Computed values

crystal & space group & theory & result & measured \\
\hline
orthorhombic NiTa$_{2}$S$_{5}$ & Cmcm & PBE & ρ 5.32 g/cm³; energy relative to the most stable decomposition products -29 meV/atom; cohesive energy per atom 5.49 eV/atom; DOS at E$_{F}$ 0.19 per eV per atom & - \\
FeMoO5 & P-1 & r²SCAN+U & ρ 4.14 g/cm³; energy relative to the most stable decomposition products 174 meV/atom & - \\
rock salt LaN & Fm$\bar{3}$m & PBE & ρ 6.78 g/cm³; energy relative to the most stable decomposition products 12 meV/atom; cohesive energy per atom 6.03 eV/atom; DOS at E$_{F}$ 0.04 per eV per atom & density = 6.73 g/cm³ (cubic, 298 K), cohesive energy = 289 kcal/mol (six-coordinate structure) \\
rhombohedral Pb$_{3}$WO$_{6}$ & R3 & r²SCAN+rVV10 & ρ 9.76 g/cm³; energy relative to the most stable decomposition products 60 meV/atom; cohesive energy per atom 5.21 eV/atom & - \\
tetragonal LiSrN & P4$_{2}$/mmc & r²SCAN & ρ 3.34 g/cm³; energy relative to the most stable decomposition products -15 meV/atom; cohesive energy per atom 3.33 eV/atom & - \\
orthorhombic BaPd$_{2}$Ge & Pmmn & r²SCAN & ρ 7.43 g/cm³; energy relative to the most stable decomposition products 23 meV/atom; cohesive energy per atom 4.24 eV/atom; DOS at E$_{F}$ 0.38 per eV per atom & - \\
Zn2H2(BF4)F & Cm & r²SCAN & ρ 3.29 g/cm³; energy relative to the most stable decomposition products 40 meV/atom; cohesive energy per atom 3.78 eV/atom & - \\
orthorhombic AgIn$_{2}$S$_{3}$Cl & Imm2 & r²SCAN & ρ 4.75 g/cm³; energy relative to the most stable decomposition products 6 meV/atom; cohesive energy per atom 3.33 eV/atom & - \\
LiTiNiGa & F-43m & r²SCAN+rVV10 & ρ 6.13 g/cm³; energy relative to the most stable decomposition products -62 meV/atom; cohesive energy per atom 4.13 eV/atom & - \\
monoclinic YCuTe$_{2}$ & P2$_{1}$/m & r²SCAN+D4 & ρ 6.13 g/cm³ & - \\
orthorhombic LiSn$_{2}$As$_{3}$ & Cmc2$_{1}$ & r²SCAN & ρ 4.80 g/cm³; cohesive energy per atom 3.04 eV/atom & - \\
rhombohedral Th$_{3}$In$_{4}$ & R$\bar{3}$ & PBE & ρ 9.51 g/cm³; energy relative to the most stable decomposition products 49 meV/atom; cohesive energy per atom 4.30 eV/atom; DOS at E$_{F}$ 0.64 per eV per atom & - \\
rhombohedral NiGeO$_{3}$ & R3c & r²SCAN+U & ρ 6.30 g/cm³; energy relative to the most stable decomposition products 85 meV/atom & - \\
Ba5Nb2O10 & Pm & r²SCAN & ρ 5.86 g/cm³; cohesive energy per atom 6.08 eV/atom & - \\
orthorhombic LuAl$_{2}$B$_{6}$ & Pmma & PBE & ρ 5.76 g/cm³; energy relative to the most stable decomposition products 22 meV/atom; cohesive energy per atom 5.71 eV/atom; DOS at E$_{F}$ 0.14 per eV per atom & - \\
Au3IrI6 & R-3 & r²SCAN+rVV10 & ρ 8.11 g/cm³; energy relative to the most stable decomposition products 29 meV/atom; cohesive energy per atom 2.85 eV/atom & - \\
Fe5Te2O12 & P-1 & r²SCAN+U & ρ 5.75 g/cm³ & - \\
monoclinic LaCI & C2/m & r²SCAN+rVV10 & ρ 5.42 g/cm³; cohesive energy per atom 5.57 eV/atom; DOS at E$_{F}$ 0.32 per eV per atom & - \\
CoCrCl4 & P21212 & r²SCAN+U+rVV10 & ρ 3.34 g/cm³; energy relative to the most stable decomposition products 45 meV/atom & - \\
monoclinic RbCuPdSe$_{5}$ & P2$_{1}$/m & r²SCAN+rVV10 & ρ 5.39 g/cm³; energy relative to the most stable decomposition products -15 meV/atom; cohesive energy per atom 3.36 eV/atom & - \\
tetragonal Th$_{2}$SbN$_{2}$ & I4/mmm & PBE & ρ 8.92 g/cm³; energy relative to the most stable decomposition products -176 meV/atom; cohesive energy per atom 6.68 eV/atom; DOS at E$_{F}$ 0.18 per eV per atom & density = 9.17 g/cm³ ((Na0.25Bi0.75)2O2Cl type, X-ray density) \\
rhombohedral Zr$_{4}$C$_{3}$Se & R$\bar{3}$m & PBEsol & ρ 6.90 g/cm³; DOS at E$_{F}$ 0.22 per eV per atom & - \\
tetragonal LiPt$_{2}$In & I4/mmm & r²SCAN & ρ 13.74 g/cm³; energy relative to the most stable decomposition products -59 meV/atom; cohesive energy per atom 4.53 eV/atom; DOS at E$_{F}$ 0.26 per eV per atom & - \\
Cu2ZrBr6 & R-3 & r²SCAN+D4 & ρ 4.72 g/cm³ & - \\